formula  system  method  remark  energy relative to the main interface site (in place of Ge, in the interior of Ge) [eV]  energy relative to the main interface site (in place of Ni, in the second atomic layer of NiGe) [eV]  energy relative to the main interface site (in place of Ni, in the third atomic layer of NiGe) [eV]  energy relative to the main interface site (in place of Ge, in the third atomic layer of NiGe) [eV]  energy relative to the main interface site (in place of Ni, in the interior of NiGe) [eV]  energy relative to the main interface site (in place of Ge, in the interior of NiGe) [eV]
Zr_Ni substitutional defect at the interface between NiGe(010) and Ge(001)  1.55×10¹⁴ cm⁻²  r2SCAN  another sort of site lies lower; a lone dopant may differ; an idealized interface; this method failed its lab check  2.58  0.00  0.82  -0.04  1.40  0.52